| crystal | symmetry | method | ⟨ω_p⟩ [eV] | experimental value |
|---|---|---|---|---|
| TaN | P-62m | r²SCAN, from the Fermi surface | 3.24 | - |
| CrO2 | I4/m | r²SCAN+rVV10, from the Fermi surface | 1.25 | CrO2 (rutile, P42/mnm): plasma energy = 2 eV (film, approximate, decoupled (unscreened) plasma energy, optical reflectivity) |